Simulation summary

* Fe4Zn [R-3m], (01-15) surface: r2SCAN meta-GGA E_vac − E_F 4.71 eV
* zirconium trisulfide/MgAl2Se4 bilayer: HSE06 with r²SCAN's spin-orbit shift computed band gap of MgAl2Se4 2.10 eV, computed band gap of ZrS3 2.01 eV
* Ba4TiN4 [No. 2]: r2SCAN meta-GGA rigidity modulus 17.7 GPa, elastic modulus (E) 48.1 GPa, Poisson's ratio 0.36, volumetric mass density 5.68 g/cc, bulk modulus B 52.4 GPa, universal elastic anisotropy index 3.5
* Pr5C2Br9 [P21/c]: r²SCAN+rVV10 (remark: 4f levels left out) hull distance 4 meV/atom, volumetric mass density 5.02 g/cc
* CrNbSe4 [P2/m]: r²SCAN+rVV10 layer thickness between outermost atomic planes 3.18 Å, relaxation strain of the exfoliated layer 0.0 %, bulk interlayer spacing 6.34 Å, nearest atom-pair distance across the interlayer gap 3.76 Å
* MgHf2O5 [Cmcm], at 600 K: r2SCAN meta-GGA lattice thermal conductivity κ_L 5.2 W/(m·K), monoisotopic lattice thermal conductivity 5.2 W/(m·K), lattice thermal conductivity at a grain size of 100 nm 3.4 W/(m·K), lattice thermal diffusivity 1.8 mm²/s, volumetric heat capacity at constant volume 2.89 MJ/(m³ K), mode-heat-capacity-weighted average anharmonic linewidth as a percentage of frequency 5.4
* Hf2Zr2C3 [No. 12]: r2SCAN meta-GGA average Bader charge of Hf 1.73 e, average Bader charge of Zr 1.54 e, average Bader charge of C -2.19 e
* TaPd2 [No. 71]: r2SCAN meta-GGA mean imaginary dielectric constant ε₂ due to interband transitions at wavelengths of 800 to 2500 nm 22